Computed values

r2SCAN predicts that monoclinic MnPu$_2$N$_2$Te$_2$ in C2/m has a convex hull distance ΔE$_{hull}$ of 0.0 meV per atom, a cohesive energy (E$_{coh}$) of 4.69 eV per atom, a density of states at the Fermi level of 0.34 per eV per atom, a band value of the electronic specific heat coefficient of 5.67 mJ/(mol K²), a ρ of 9.57 g/cc and an energy of formation including the spin-orbit interaction of -1.304 eV per atom.
r2SCAN gives Zr3InN in P-1 a convex hull distance ΔE$_{hull}$ of 103 meV per atom, a cohesive energy (E$_{coh}$) of 5.81 eV per atom, a density of states at the Fermi level of 0.47 per eV per atom, a band value of the electronic specific heat coefficient of 5.50 mJ/(mol K²) and a ρ of 7.17 g/cc.
r2SCAN predicts that orthorhombic V$_2$Co$_3$Ni intermetallic in Cmmm has a convex hull distance ΔE$_{hull}$ of 89 meV per atom, a cohesive energy (E$_{coh}$) of 4.74 eV per atom, a density of states at the Fermi level of 0.79 per eV per atom, a band value of the electronic specific heat coefficient of 11.16 mJ/(mol K²) and a ρ of 8.40 g/cc.
r2SCAN gives orthorhombic hafnium carbide (Hf$_2$C) in Pnma a convex hull distance ΔE$_{hull}$ of 57 meV per atom, a cohesive energy (E$_{coh}$) of 7.50 eV per atom, a density of states at the Fermi level of 0.54 per eV per atom, a band value of the electronic specific heat coefficient of 3.84 mJ/(mol K²), a ρ of 12.44 g/cc and an energy of formation including the spin-orbit interaction of -0.720 eV per atom.